We ran DFT (r2SCAN) on Y11Rh4Zn9 (space group Cmmm, #65) and found that its heat of formation is -0.55 eV/atom.
When Y2ZnAs2Se (space group P3m1) is calculated with r2SCAN+rVV10, the heat of formation is -1.49 eV/atom.
We ran vdW-DF3-opt2 on YIr2GeP (space group I4mm, #107) (remark: doubtful: it includes the strain energy of another functional's geometry) and found that its heat of formation is -0.83 eV/atom.
When Cd2SbBr (space group I-42d) is calculated with DFT (r2SCAN), the heat of formation is -0.42 eV/atom.
When CdHAsTeO6 (space group P21, #4) is calculated with vdW-DF-cx, the heat of formation is -1.17 eV/atom.
We ran MACE-MPA-0 (machine-learned potential) on Ni2CuAl4 (space group R-3m) and found that its heat of formation is -0.28 eV/atom.
We ran DFT (r2SCAN) on Mn5Pd15B (space group P4/mmm, #123) and found that its heat of formation is -0.36 eV/atom.
We ran r2SCAN+rVV10 on orthorhombic indium(II) sulfide and found that its heat of formation is -0.71 eV/atom. When it is measured, the formation enthalpy is -138.1 kJ/mol (298.15 K).
We ran DFT (r2SCAN) on YHf3N4 (space group Cmmm) and found that its heat of formation is -1.93 eV/atom.
We ran HSE06+D3 on BaPd(IO3)4 (space group P1, #1) and found that its heat of formation is -0.67 eV/atom.
When monoclinic sodium metathioantimonite (space group C2/c, #15) is calculated with HSEsol, the heat of formation is -0.75 eV/atom.
We ran DFT (r2SCAN) on Ca2Pd3ZnGa4 (space group P-4m2) and found that its heat of formation is -0.66 eV/atom.